Calculated properties

According to GGA-PBEsol, Ag3 S8 Sc3 V1 (R-3m) (remark: another spin order may be lower) has a magnetic moment of 1.01 μB/formula unit.
According to r2SCAN+U, Ca1 Mn2 O6 Sn1 (R3) has a magnetic moment of 8.0 μB per formula unit.
According to HSE06 hybrid DFT, Au1 Cs2 I1 (R-3m) has a total magnetization of 0.00 μB per formula unit.
At the HSE06 hybrid DFT level, NaLiBaGeO4 (I-4) shows a total magnetization per formula unit of 0.00 μB.
According to r2SCAN+U, CdCrF6 (R-3) has a net moment per formula unit of 2.0 μB.
According to r2SCAN+U, beryllium oxide (Fm-3m) has a total magnetic moment of 0.00 μB per formula unit.
At the B3LYP level, Ruddlesden–Popper Ba3Zr2O7 shows a net moment of 0.00 μB/formula unit.
According to GGA-PBE, Ba1 O6 Pb1 Ru2 (P4_2/mcm) (remark: another spin order may be lower) has a magnetic moment of 3.11 μB per formula unit.
At the r2SCAN+U level, F8 Mn3 V1 (Cmmm) shows a total spin moment per formula unit of 2.00 μB.
According to r2SCAN+U, Ba4 Cu4 Mn1 Nd4 O22 Ti3 (P4mm) (remark: 4f moments left out; the magnetic order is undecided) has a magnetic moment of 3.00 μB per formula unit.
At the r2SCAN+D4 level, Sb1 Te5 (C222_1) shows a net moment of 0.00 μB/formula unit.
According to r2SCAN meta-GGA, B2 C2 La1 (P4/mbm) has a magnetic moment of 0.00 μB per formula unit.